First-principles data

Calculations on free carriers (electrons) in anti-bixbyite beryllium nitride with HSE06 + SOC yield a S (900 K, doping 1e+18 cm⁻³) of -578 μV/K, a S (900 K, doping 1e+19 cm⁻³) of -381 μV/K and a S (900 K, doping 1e+20 cm⁻³) of -196 μV/K.
Calculations on the (310) face of V₂MoIn [Fm3̄m] with DFT (r2SCAN) yield a work function φ of 3.92 eV.
Calculations on CrGa₂Sb₂ [Ibam] with DFT (r2SCAN) yield an intraband plasma frequency of 1.16 eV, a √⟨v_F²⟩ of 3.23 ×10⁵ m/s, a product of electrical resistivity ρ and carrier mean free path λ of 144 ×10⁻¹⁶ Ω m², a plasma frequency along the direction where it is lowest of 0.84 eV, an ω_p,max of 1.35 eV and a resistivity–mean free path product along the best axis of 107 ×10⁻¹⁶ Ω m².
With DFT (r2SCAN), we obtain for Ba2Ta2TeO10 [Pbca] (at 300 K) a wavenumber below which vibrational modes carry 50% of the heat current of 43 cm⁻¹ and a wavenumber below which vibrational modes carry 90% of the heat current of 136 cm⁻¹.
Calculations on the (116) face of D023 zirconium trialuminide [I4/mmm] with DFT (r2SCAN) yield an E_surf of 1.66 J/m2.
With r2SCAN+rVV10 with HSE06 band edges, we obtain for Ni(001) on a HfSiO₄(100) (zircon structure) substrate a barrier height Φ_Bn of 2.79 eV.
With SOGGA, we obtain for Na₂GeN₂ [I4/mmm] (+0.75% isotropic strain within the (100) plane) a min. optical phonon freq. at Γ (imag. as negative) of 95.17 cm⁻¹.
With r2SCAN with HSE06 band edges, we obtain for Oᵢ in Ruddlesden–Popper Ba₃Zr₂O₇ (remark: further charges may be stable) an ε(2+/0) − E_v of 0.09 eV, an E_c − ε(2+/0) of 4.60 eV, an ε(0/2-) − E_v of 2.48 eV and an E_c − ε(0/2-) of 2.20 eV.